Calculated properties

At the r²SCAN level, Ba₂ScNpO₆ (Fm3̄m) shows an average electron effective mass of 19.00 mₑ.
At the r²SCAN level, Ti₃NbNi₁₂ (P4/mmm) shows a spectral position of the reflectivity minimum of 550 nm and a dip reflectance of 63 %.
According to r2SCAN with HSE06 band edges, the O self-interstitial (Oᵢ) in Ca₂PtSnO₆ (P2₁/c) (remark: further charges may be stable) has a number of unpaired spins in charge state 0 of 0.00 and a number of unpaired spins in charge state -1 of 1.
At the r2SCAN+U level, EuFeP2O7 (P-1) shows an effective mass m_n* for electrons 12° away from the a axis of 7.8 mₑ and an electron effective mass at 18° from c* of 30 mₑ.
According to r2SCAN+U shifted to the HSE06 gap, TlMnMoF₆ (P3̄1c) has an ordinary refractive index at 589 nm of 1.63 and a c-axis refractive index at 589 nm of 1.62.
At the r²SCAN level, NdTl (Pm3̄m) shows a frequency-pressure slope of the highest phonon mode of 3.4 cm-1/GPa, a −d ln ω_max/d ln V of 2.60, a minimum phonon Gruneisen parameter with a low-frequency cutoff of 50 cm-1 of 2.6 and an elastic bulk modulus of 57 GPa.
At the r²SCAN level, YBiRuO₆ (P3̄1c) shows an electronic DOS at the Fermi energy of 0.23 per eV per atom.
According to r2SCAN+rVV10, AlSbSe₄ (C2/m) (at 300 K) has a frequency at 50% cumulative lattice thermal conductivity for 100 nm grains of 63 cm⁻¹ and a frequency at 90% cumulative lattice thermal conductivity for 100 nm grains of 110 cm⁻¹.
At the r²SCAN level, LaAg₅ (P6/mmm) (remark: metallic, and in good metals electrons carry most of the heat) shows an electronic thermal conductivity at 300 K from the Wiedemann–Franz law (PBEsol) of 34 W/mK, a B/G ratio of 3.12, a longitudinal sound velocity of 3.68 km s⁻¹, a shear-wave speed c_s of 1.74 km s⁻¹, a mean sound velocity v_m of 1.96 km s⁻¹, a Debye temperature (Θ_D) of 211 K and a κ_L,min of 0.52 W/mK.
At the r²SCAN level, Cu₂MoO₅ (C2/m) shows a compression modulus of 64 GPa.
According to GGA-PBEsol, PtAg3 (R-3m) (remark: without LO-TO splitting) has a maximum zone-center phonon frequency (no LO-TO splitting) of 185 cm⁻¹.
At the r2SCAN+rVV10 level, Sr6RhIr (Amm2) shows an exfoliation energy of 47.3 meV/Å², an E_exfol/atom of 249 meV per atom, a N(E_F) of the monolayer of 0.60 per eV per atom, a vacuum level shift ΔE_vac across the layer of 0.01 eV and a layer thickness between outermost atomic planes of 4.37 Å.
According to r²SCAN, Sc₈Ge₃BiTe₄ (R3̄m) has an interband ε_2 at 0.5 eV of 0.49, an interband ε_2 at 0.75 eV of 2.4, an interband ε_2 at 1 eV of 9.1, an interband ε_2 at 1.25 eV of 14, an interband ε_2 at 1.5 eV of 18 and an interband ε_2 at 2 eV of 15.
According to r2SCAN+rVV10 with HSE06 band edges, the Ca₄Bi₂O(001) (I4/mmm)/K₂S₃(010) (Cmc2₁) heterointerface has a barrier height for holes going from Ca₄Bi₂O to K₂S₃ of 2.01 eV and a barrier height for electrons going from K₂S₃ to Ca₄Bi₂O of 0.56 eV.
According to r²SCAN, the Si 2p core level of SiO₂ (silica) (Cc) (reference: silicon, in space group 227) has an E_B measured from E_VBM of 100.14 eV, a shift in binding energy of 1.35 eV, a ΔBE (initial-state contribution) of -1.56 eV and a relaxation contribution to the binding energy shift of 2.91 eV.
At the r²SCAN level, Ba₄RhAu (C2/m) shows a compression modulus of 13 GPa.
According to r²SCAN, MnSnSb₂O₈ (Cmmm) has a highest magnetic moment on any atom of 4.06 μB, a spontaneous magnetization of 0.00 T, an abs((N_↑ − N_↓)/(N_↑ + N_↓)) at E_F of 0.00 % and a magnetic energy difference ΔE = E_other − E_FM (lowest-energy other order) of -10 meV per magnetic atom.
At the r2SCAN+rVV10 level, CsMg₃ZnAs₃ (Pmm2) shows a formation energy relative to the convex hull of 6 meV per atom, an E_coh of 2.86 eV atom⁻¹ and a ρ of 4.04 g/cc.
According to r2SCAN + spin-orbit coupling, conduction electrons in BaErCuS₃ (Cmcm) has a Seebeck coefficient (1e+18 cm⁻³ doping, 300 K) of -436 μV K⁻¹, a Seebeck coefficient (1e+19 cm⁻³ doping, 300 K) of -242 μV K⁻¹ and a Seebeck coefficient (1e+20 cm⁻³ doping, 300 K) of -85 μV K⁻¹.
According to r2SCAN + spin-orbit coupling, free holes in TiS₃ (titanium trisulfide) (P2₁/m) (remark: The undoped crystal's own electrons and holes change the coefficient by 10 μV/K or more up to 10¹⁹ per cm³ at 600 K and up to 10¹⁹ at 900 K, and the second set's often at heavier doping and lower temperature too. Those values hang on the gap, and on giving electrons and holes the same relaxation time. r2SCAN usually makes a gap too narrow. HSE06 gives these bands a gap of 1.08 eV) has a max. power factor/τ (Seebeck magnitude ≥ 100 μV/K, T = 300 K) of 7.2 ×10¹⁰ W/(m K² s) and a max. power factor/τ (Seebeck magnitude ≥ 100 μV/K, T = 600 K) of 23 ×10¹⁰ W/(m K² s).
At the r²SCAN level, Rh₂GaSi (P4/mmm) shows an unscreened Drude plasma energy of 5.21 eV, a lowest unscreened intraband plasma energy over electric-field directions of 4.51 eV, a lowest plasmon frequency of 19.73 eV, a plasmonic figure of merit −ε′/ε″ at 633 nm of 0.11, a solar absorptance α_s (opaque) of 43 % and a luminous transmittance T_lum for a 10 nm thin film of 29 %.
At the HSE06 + spin-orbit coupling level, free holes in AgAuTe₄ (P2/c) shows a Seebeck coefficient (1e+18 cm⁻³ doping, 300 K) of 66 μV K⁻¹, a Seebeck coefficient (1e+19 cm⁻³ doping, 300 K) of 196 μV K⁻¹, a Seebeck coefficient (1e+20 cm⁻³ doping, 300 K) of 88 μV K⁻¹ and a Seebeck coefficient (1e+21 cm⁻³ doping, 300 K) of 34 μV K⁻¹.
According to r2SCAN+U, SnMoO2 (P2/c) has a magnitude of the Mo spin magnetic moment with spin-orbit coupling of 1.77 μB.
According to vdW-DF-C09, the (100) facet of Pt₂ZnGa₂ (P4/mbm) (3.5 Å film) has a WF of 4.5 eV.
According to r²SCAN, AgZrO(PO4) (C2/c) has a formation energy from the elements of -2.5 eV atom⁻¹.
At the r²SCAN level, CaCuAu₄Ga₂ (R3̄m) shows a D(E_F) with spin-orbit interaction of 0.33 per eV per atom.
According to r²SCAN, YAg₅ (F4̄3m) has a cell volume per atom of 19 Å^3/atom.
According to r²SCAN, Sr₂Mg₇ (R3̄m) has a 400–700 nm absorption cross section per volume of a sphere in water in the small-particle limit of 21 μm²/μm³ and a 700–1350 nm absorption cross section per volume of a sphere in water in the small-particle limit of 3.9 μm²/μm³.
At the GW (G0W0 from r2SCAN) level, Sr₃Al₂WO₉ (P3̄m1) shows a calculated min. direct gap of 4.44 eV, a quasi-particle pole strength at the valence band top of 0.78, a QP weight at the CBM of 0.80, a calculated SOC-corrected band gap of 4.21 eV and a calculated smallest direct gap including spin–orbit coupling (SOC) of 4.33 eV.
According to r2SCAN+rVV10, LiZn(111) (Fd3̄m) deposited on CdF₂(110) (Fm3̄m), fit 2 has a minimum atom–atom distance between film and substrate of 1.78 Å and an interface dipole barrier of -0.819 eV.
At the r2SCAN+rVV10 level, SrSn₄Se₈ (R3̄m) (at 300 K) shows a force from third-order IFCs as % of that from second-order IFCs at classical thermal displacements of 23, a percent 4-phonon contribution to τ⁻¹ of heat-carrying phonons of 6 and a 100 × κ_C/(κ_P + κ_C) of 16.
At the r²SCAN level, Pt₂AuGa (P4/mmm) shows a 11 component of the elastic stiffness tensor in Voigt notation of 287 GPa, a 12 component of the elastic stiffness tensor in Voigt notation of 141 GPa, a 13 component of the elastic stiffness tensor in Voigt notation of 173 GPa, a 33 component of the elastic stiffness tensor in Voigt notation of 245 GPa, a 44 component of the elastic stiffness tensor in Voigt notation of 49.2 GPa and a 66 component of the elastic stiffness tensor in Voigt notation of 36.5 GPa.